* Ba6Mg6In4GaGe (P-62m, #189): DFT (PBEsol) volume of the conventional unit cell 558.3 Å³, number of formula units Z 1, volume per atom 31.01 Å³
* GeSSe (P3m1): rVV10 volume of the conventional unit cell (Z = 1) 66.60 Å³, volume per atom 22.20 Å³
* V6MoMn (P4/mmm, #123): DFT (PBEsol) volume of the conventional unit cell (8 atoms) 102.3 Å³
* Zn2SnO4 (I-42d, #122): r2SCAN+rVV10 volume of the conventional unit cell 337.4 Å³, number of formula units Z 4
* Ti2W4Al2C5 (R3m): DFT (r2SCAN) volume of the conventional unit cell (hexagonal axes) 452.4 Å³, number of atoms in the cell 39
* Pb2SnF6 (C2/c, #15): DFT (r2SCAN) volume of the conventional unit cell 655.2 Å³, number of formula units Z 4
* Zr3TiCo4Ge4 (Pm, #6): DFT (r2SCAN) volume of the conventional unit cell (12 atoms) 179.1 Å³, volume per atom 14.92 Å³
* CaCdAsCl (P-6m2, #187): PW91 volume of the conventional unit cell (Z = 1) 117.4 Å³, volume per atom 29.35 Å³
* V3MoCo4Si4 (P-43m, #215): DFT (PBE) volume of the conventional unit cell (Z = 1) 161.9 Å³
* MgAl2SnSb4 (I-42m, #121): r2SCAN+rVV10 volume of the conventional unit cell 505.3 Å³, number of formula units Z 2
* Ga3Al2As4Sb (Imm2, #44): WC volume of the conventional unit cell (20 atoms) 488.2 Å³, volume per atom 24.41 Å³
* TiTe (Pnma): HISS volume of the conventional unit cell 169.6 Å³, number of atoms in the cell 8